Calculations on ZrTiMoPd (space group P4mm) with r²SCAN yield a volumetric mass density of 8.280 g/cm^3, a mean nearest-neighbour distance of 2.774 Å, a cell length a of 3.265 Å, a c of 6.423 Å and a Zr-site bond length averaged over the 14 nearest neighbours of 3.025 Å. Calculations on Sr2PtIn2As3 (space group P-6m2) with r²SCAN yield a volumetric mass density of 6.39 g/cm^3, a ΔE vs. competing phases of 38 meV per atom, an atomisation energy per atom of 3.76 eV per atom and an electronic DOS g(EF) of 0.32 per eV per atom. With r²SCAN, we obtain for Mg3TiO5 (space group P3) a volumetric mass density of 3.74 g/cm^3, a ΔE vs. competing phases of 58 meV per atom and an atomisation energy per atom of 5.73 eV per atom. Calculations on MgPd2Zn2 (space group P-3m1) with HSE06 yield a volumetric mass density of 7.19 g/cm^3 and a ΔE vs. competing phases of 129 meV per atom. Calculations on amorphous Ge15Te50Se35 with r2SCAN+rVV10 (remark: a learned potential made the glass) yield a specific mass of 5.01 g/cm^3. With r²SCAN, we obtain for Zn2TaV3O12 (space group P1) a volumetric mass density of 5.34 g/cm^3 and an atomisation energy per atom of 5.70 eV per atom. Calculations on TiP3N6 (space group P21/c) with r2SCAN+rVV10 yield a volumetric mass density of 3.55 g/cm^3, a ΔE vs. competing phases of 20 meV per atom and an atomisation energy per atom of 5.22 eV per atom. With r²SCAN, we obtain for Nb4W5 (space group P-3m1) a volumetric mass density of 14.25 g/cm^3, a mean nearest-neighbour distance of 2.745 Å, a cell length a of 4.554 Å, a c of 8.372 Å and a Nb-site bond length averaged over the 14 nearest neighbours of 2.976 Å. Calculations on Rh18Zn10SnB8 (space group P4/mbm) with r²SCAN yield a volumetric mass density of 9.88 g/cm^3, a ΔE vs. competing phases of 22 meV per atom, an atomisation energy per atom of 4.94 eV per atom and an electronic DOS g(EF) of 0.26 per eV per atom. Calculations on MoOF2 (space group I4/mcm) with r2SCAN+U yield a volumetric mass density of 4.21 g/cm^3. With r2SCAN+rVV10, we obtain for KZnAs (space group P63/mmc) a volumetric mass density of 3.86 g/cm^3, a ΔE vs. competing phases of -100 meV per atom and an atomisation energy per atom of 2.48 eV per atom. With r2SCAN+rVV10, we obtain for Hf3Se2 (space group I4/mmm) a volumetric mass density of 10.91 g/cm^3, a ΔE vs. competing phases of 39 meV per atom, an atomisation energy per atom of 6.18 eV per atom and an electronic DOS g(EF) of 0.30 per eV per atom. Calculations on Ba3SnS (space group R3c) with r²SCAN yield a volumetric mass density of 4.43 g/cm^3, a ΔE vs. competing phases of 74 meV per atom and an atomisation energy per atom of 3.82 eV per atom. Calculations on GeRu2O5 (space group P21) with r²SCAN yield a volumetric mass density of 7.12 g/cm^3, a ΔE vs. competing phases of 86 meV per atom, an atomisation energy per atom of 5.10 eV per atom and an electronic DOS g(EF) of 0.14 per eV per atom. Calculations on Sn2HfGeAs4 (space group Cm) with HSE06 yield a volumetric mass density of 5.603 g/cm^3, a mean nearest-neighbour distance of 2.506 Å, a cell length a of 11.42 Å, a lattice constant b of 7.314 Å, a c of 6.630 Å and a lattice parameter β (conventional cell) of 122.5 °. With r²SCAN, we obtain for Zn2BeN2 (space group P63/mmc) a volumetric mass density of 5.58 g/cm^3, a ΔE vs. competing phases of 102 meV per atom and an atomisation energy per atom of 3.59 eV per atom. Calculations on a-HfMgOx (Hf:Mg = 86:14) with r2SCAN+rVV10 (remark: a learned potential made the glass) yield a gravimetric density of 8.912 g/cm^3, a modulus of elasticity in tension of 142.015 GPa, an avg. CN of cations of 6.148, an avg. bond length of 2.095 Å and a formation energy per atom (E_form) of -3.649 eV per atom. With r²SCAN, we obtain for Sr2Ag4Al3 (space group Fmmm) (remark: elastically unstable) a volumetric mass density of 5.89 g/cm^3. With r²SCAN, we obtain for Cu3AuSn4Sb4 (space group P-43m) a volumetric mass density of 7.829 g/cm^3, a mean nearest-neighbour distance of 2.838 Å, a cell length a of 6.590 Å, an average distance d_avg from Au to the 8 nearest atoms of 2.918 Å and an average distance d_avg from Cu to the 8 nearest atoms of 2.833 Å. Calculations on Zn2SnTa2O8 (space group C2/c) with r²SCAN yield a volumetric mass density of 7.48 g/cm^3. Calculations on GdCuHg2Cd12S16 (space group I-42m) with r2SCAN+rVV10 yield a volumetric mass density of 5.19 g/cm^3, a ΔE vs. competing phases of 56 meV per atom and an atomisation energy per atom of 3.10 eV per atom. Calculations on Co–B–C metallic glass (70 at.% Co, 23 at.% B and 7 at.% C) with r²SCAN (remark: a learned potential made the glass) yield a specific mass of 8.08 g/cm^3. Calculations on MoIr2 (space group Immm) with r²SCAN yield a volumetric mass density of 18.24 g/cm^3, a ΔE vs. competing phases of 122 meV per atom, an atomisation energy per atom of 6.84 eV per atom and an electronic DOS g(EF) of 0.79 per eV per atom. With r2SCAN+rVV10, we obtain for a-Ge–Te–Se (22 at.% Ge, 46 at.% Te and 32 at.% Se) (remark: a learned potential made the glass) a gravimetric density of 4.965 g/cm^3, a modulus of elasticity in tension of 18.320 GPa, an average coordination number Z of 2.487, an avg. bond length of 2.557 Å and a formation energy per atom (E_form) of -0.043 eV per atom.